Computed values

We ran r2SCAN+SOC on holes in the valence band of Y6Ge3S14 (P3) (remark: The undoped crystal's own electrons and holes change the coefficient by 10 μV/K or more up to 10¹⁸ per cm³ at 900 K, and the second set's often at heavier doping and lower temperature too. Those values hang on the gap, and on giving electrons and holes the same relaxation time. r2SCAN usually makes a gap too narrow. HSE06 gives these bands a gap of 1.98 eV; The holes are so heavy that they may hop rather than move in bands, which the calculation assumes) and found that its Seebeck coefficient at 900 K (doping 1e+18 per cm³) is 703 μV/K, its Seebeck coefficient at 900 K (doping 1e+19 per cm³) is 544 μV/K, its Seebeck coefficient at 900 K (doping 1e+20 per cm³) is 344 μV/K and its Seebeck coefficient at 900 K (doping 1e+21 per cm³) is 127 μV/K.
When holes in CuAlSnS4 (Imma) is calculated with r2SCAN+SOC (remark: The undoped crystal's own electrons and holes change the coefficient by 10 μV/K or more up to 10¹⁸ per cm³ at 600 K and up to 10¹⁹ at 900 K, and the second set's often at heavier doping and lower temperature too. Those values, of which some even have their sign reversed, hang on the gap, and on giving electrons and holes the same relaxation time. r2SCAN usually makes a gap too narrow. HSE06 gives these bands a gap of 1.46 eV), the Seebeck coefficient at 900 K (doping 1e+18 per cm³) is -76 μV/K, the Seebeck coefficient at 900 K (doping 1e+19 per cm³) is 475 μV/K, the Seebeck coefficient at 900 K (doping 1e+20 per cm³) is 400 μV/K and the Seebeck coefficient at 900 K (doping 1e+21 per cm³) is 204 μV/K.
When n-type conduction in ScAuCaSe3 (P21/m) is calculated with r2SCAN+SOC (remark: The undoped crystal's own electrons and holes change the coefficient by 10 μV/K or more up to 10²⁰ per cm³ at 300 K, up to 10²⁰ at 600 K and up to 10²⁰ at 900 K, and the second set's often at heavier doping and lower temperature too. Those values, of which some even have their sign reversed, hang on the gap, and on giving electrons and holes the same relaxation time. r2SCAN usually makes a gap too narrow. HSE06 gives these bands a gap of 0.18 eV), the Seebeck coefficient at 900 K (doping 1e+18 per cm³) is 3 μV/K, the Seebeck coefficient at 900 K (doping 1e+19 per cm³) is -3 μV/K, the Seebeck coefficient at 900 K (doping 1e+20 per cm³) is -54 μV/K and the Seebeck coefficient at 900 K (doping 1e+21 per cm³) is -42 μV/K.
We ran HSE06+SOC on electrons in In(TeO3)Cl (P21/c) and found that its Seebeck coefficient at 900 K (doping 1e+18 per cm³) is -718 μV/K, its Seebeck coefficient at 900 K (doping 1e+19 per cm³) is -520 μV/K, its Seebeck coefficient at 900 K (doping 1e+20 per cm³) is -326 μV/K and its Seebeck coefficient at 900 K (doping 1e+21 per cm³) is -151 μV/K.
We ran r2SCAN+SOC on n-type conduction in CaSeO3 (P21/c) and found that its Seebeck coefficient at 900 K (doping 1e+18 per cm³) is -736 μV/K, its Seebeck coefficient at 900 K (doping 1e+19 per cm³) is -538 μV/K, its Seebeck coefficient at 900 K (doping 1e+20 per cm³) is -341 μV/K and its Seebeck coefficient at 900 K (doping 1e+21 per cm³) is -156 μV/K.
We ran r2SCAN+SOC on holes in the valence band of NdBr3 (Cmcm) and found that its Seebeck coefficient at 900 K (doping 1e+18 per cm³) is 675 μV/K, its Seebeck coefficient at 900 K (doping 1e+19 per cm³) is 477 μV/K, its Seebeck coefficient at 900 K (doping 1e+20 per cm³) is 284 μV/K and its Seebeck coefficient at 900 K (doping 1e+21 per cm³) is 121 μV/K.
When holes in Cs4CaMg3F12 (R-3m) is calculated with r2SCAN+SOC (remark: The holes are so heavy that they may hop rather than move in bands, which the calculation assumes), the Seebeck coefficient at 900 K (doping 1e+18 per cm³) is 891 μV/K, the Seebeck coefficient at 900 K (doping 1e+19 per cm³) is 693 μV/K, the Seebeck coefficient at 900 K (doping 1e+20 per cm³) is 494 μV/K and the Seebeck coefficient at 900 K (doping 1e+21 per cm³) is 296 μV/K.
We ran HSE06+SOC on holes in MgZnS2 (Pmn21) and found that its Seebeck coefficient at 900 K (doping 1e+18 per cm³) is 755 μV/K, its Seebeck coefficient at 900 K (doping 1e+19 per cm³) is 557 μV/K, its Seebeck coefficient at 900 K (doping 1e+20 per cm³) is 361 μV/K and its Seebeck coefficient at 900 K (doping 1e+21 per cm³) is 179 μV/K.
We ran r2SCAN+SOC on holes in the valence band of SnCdAg2Te3S (Cm) (remark: The undoped crystal's own electrons and holes change the coefficient by 10 μV/K or more up to 10¹⁸ per cm³ at 300 K, up to 10¹⁹ at 600 K and up to 10²⁰ at 900 K, and the second set's often at heavier doping and lower temperature too. Those values, of which some even have their sign reversed, hang on the gap, and on giving electrons and holes the same relaxation time. r2SCAN usually makes a gap too narrow. HSE06 gives these bands a gap of 0.57 eV) and found that its Seebeck coefficient at 900 K (doping 1e+18 per cm³) is -73 μV/K, its Seebeck coefficient at 900 K (doping 1e+19 per cm³) is 55 μV/K, its Seebeck coefficient at 900 K (doping 1e+20 per cm³) is 260 μV/K and its Seebeck coefficient at 900 K (doping 1e+21 per cm³) is 125 μV/K.
When holes in Ba2SrSnS4 (Imma) is calculated with HSE06+SOC, the Seebeck coefficient at 900 K (doping 1e+18 per cm³) is 755 μV/K, the Seebeck coefficient at 900 K (doping 1e+19 per cm³) is 556 μV/K, the Seebeck coefficient at 900 K (doping 1e+20 per cm³) is 358 μV/K and the Seebeck coefficient at 900 K (doping 1e+21 per cm³) is 162 μV/K.
When n-type conduction in cubic WMgPb2O6 is calculated with HSE06+SOC, the Seebeck coefficient at 900 K (doping 1e+18 per cm³) is -769 μV/K, the Seebeck coefficient at 900 K (doping 1e+19 per cm³) is -571 μV/K, the Seebeck coefficient at 900 K (doping 1e+20 per cm³) is -375 μV/K and the Seebeck coefficient at 900 K (doping 1e+21 per cm³) is -194 μV/K.
When n-type conduction in TiZnY2O6 (P21/c) is calculated with r2SCAN+SOC, the Seebeck coefficient at 900 K (doping 1e+18 per cm³) is -793 μV/K, the Seebeck coefficient at 900 K (doping 1e+19 per cm³) is -594 μV/K, the Seebeck coefficient at 900 K (doping 1e+20 per cm³) is -397 μV/K and the Seebeck coefficient at 900 K (doping 1e+21 per cm³) is -210 μV/K.
We ran r2SCAN+SOC on holes in the valence band of Al2GaN3 (Cc) and found that its Seebeck coefficient at 900 K (doping 1e+18 per cm³) is 829 μV/K, its Seebeck coefficient at 900 K (doping 1e+19 per cm³) is 630 μV/K, its Seebeck coefficient at 900 K (doping 1e+20 per cm³) is 432 μV/K and its Seebeck coefficient at 900 K (doping 1e+21 per cm³) is 236 μV/K.
We ran r2SCAN+SOC on electrons in CoAuS2 (R-3m) (remark: The undoped crystal's own electrons and holes change the coefficient by 10 μV/K or more up to 10¹⁹ per cm³ at 600 K and up to 10²⁰ at 900 K, and the second set's often at heavier doping and lower temperature too. Those values hang on the gap, and on giving electrons and holes the same relaxation time. r2SCAN usually makes a gap too narrow. HSE06 gives these bands a gap of 1.19 eV) and found that its Seebeck coefficient at 900 K (doping 1e+18 per cm³) is -189 μV/K, its Seebeck coefficient at 900 K (doping 1e+19 per cm³) is -283 μV/K, its Seebeck coefficient at 900 K (doping 1e+20 per cm³) is -337 μV/K and its Seebeck coefficient at 900 K (doping 1e+21 per cm³) is -171 μV/K.
When holes in the valence band of CsB3O5 (P212121) is calculated with r2SCAN+SOC (remark: The holes are so heavy that they may hop rather than move in bands, which the calculation assumes), the Seebeck coefficient at 900 K (doping 1e+18 per cm³) is 844 μV/K, the Seebeck coefficient at 900 K (doping 1e+19 per cm³) is 646 μV/K, the Seebeck coefficient at 900 K (doping 1e+20 per cm³) is 447 μV/K and the Seebeck coefficient at 900 K (doping 1e+21 per cm³) is 249 μV/K.
When holes in BaTiGe2O7 (C2) is calculated with HSE06+SOC, the Seebeck coefficient at 900 K (doping 1e+18 per cm³) is 799 μV/K, the Seebeck coefficient at 900 K (doping 1e+19 per cm³) is 601 μV/K, the Seebeck coefficient at 900 K (doping 1e+20 per cm³) is 404 μV/K and the Seebeck coefficient at 900 K (doping 1e+21 per cm³) is 213 μV/K.
We ran r2SCAN+SOC on n-type conduction in ZnS (P63mc) and found that its Seebeck coefficient at 900 K (doping 1e+18 per cm³) is -431 μV/K, its Seebeck coefficient at 900 K (doping 1e+19 per cm³) is -237 μV/K and its Seebeck coefficient at 900 K (doping 1e+20 per cm³) is -85 μV/K.
We ran HSE06+SOC on electrons in Rb3MgH5 (I4/mcm) and found that its Seebeck coefficient at 900 K (doping 1e+18 per cm³) is -717 μV/K, its Seebeck coefficient at 900 K (doping 1e+19 per cm³) is -519 μV/K, its Seebeck coefficient at 900 K (doping 1e+20 per cm³) is -322 μV/K and its Seebeck coefficient at 900 K (doping 1e+21 per cm³) is -140 μV/K.
We ran HSE06+SOC on holes in Hf2SeS3 (P-3m1) and found that its Seebeck coefficient at 900 K (doping 1e+18 per cm³) is 691 μV/K, its Seebeck coefficient at 900 K (doping 1e+19 per cm³) is 493 μV/K, its Seebeck coefficient at 900 K (doping 1e+20 per cm³) is 297 μV/K and its Seebeck coefficient at 900 K (doping 1e+21 per cm³) is 115 μV/K.
We ran r2SCAN+SOC on n-type conduction in HfMg2O4 (C2/m) and found that its Seebeck coefficient at 900 K (doping 1e+18 per cm³) is -576 μV/K, its Seebeck coefficient at 900 K (doping 1e+19 per cm³) is -379 μV/K, its Seebeck coefficient at 900 K (doping 1e+20 per cm³) is -194 μV/K and its Seebeck coefficient at 900 K (doping 1e+21 per cm³) is -73 μV/K.
When n-type conduction in Sr3BN3 (P4/mmm) is calculated with r2SCAN+SOC (remark: The undoped crystal's own electrons and holes change the coefficient by 10 μV/K or more up to 10¹⁸ per cm³ at 900 K, and the second set's often at heavier doping and lower temperature too. Those values hang on the gap, and on giving electrons and holes the same relaxation time. r2SCAN usually makes a gap too narrow. HSE06 gives these bands a gap of 1.30 eV), the Seebeck coefficient at 900 K (doping 1e+18 per cm³) is -440 μV/K, the Seebeck coefficient at 900 K (doping 1e+19 per cm³) is -314 μV/K and the Seebeck coefficient at 900 K (doping 1e+20 per cm³) is -144 μV/K.
We ran r2SCAN+SOC on holes in MgZnO2 (Pna21) and found that its Seebeck coefficient at 900 K (doping 1e+18 per cm³) is 868 μV/K, its Seebeck coefficient at 900 K (doping 1e+19 per cm³) is 669 μV/K, its Seebeck coefficient at 900 K (doping 1e+20 per cm³) is 471 μV/K and its Seebeck coefficient at 900 K (doping 1e+21 per cm³) is 274 μV/K.
We ran HSE06+SOC on holes in Mg4TiN4 (P-1) and found that its Seebeck coefficient at 900 K (doping 1e+18 per cm³) is 822 μV/K, its Seebeck coefficient at 900 K (doping 1e+19 per cm³) is 624 μV/K, its Seebeck coefficient at 900 K (doping 1e+20 per cm³) is 426 μV/K and its Seebeck coefficient at 900 K (doping 1e+21 per cm³) is 229 μV/K.
When electrons in Ag6SiO4(SO4) (I41/amd) is calculated with r2SCAN+SOC (remark: The undoped crystal's own electrons and holes change the coefficient by 10 μV/K or more up to 10¹⁹ per cm³ at 300 K, up to 10²⁰ at 600 K and up to 10²⁰ at 900 K, and the second set's often at heavier doping and lower temperature too. Those values hang on the gap, and on giving electrons and holes the same relaxation time. r2SCAN usually makes a gap too narrow. HSE06 gives these bands a gap of 0.90 eV), the Seebeck coefficient at 900 K (doping 1e+18 per cm³) is -93 μV/K, the Seebeck coefficient at 900 K (doping 1e+19 per cm³) is -101 μV/K, the Seebeck coefficient at 900 K (doping 1e+20 per cm³) is -142 μV/K and the Seebeck coefficient at 900 K (doping 1e+21 per cm³) is -62 μV/K.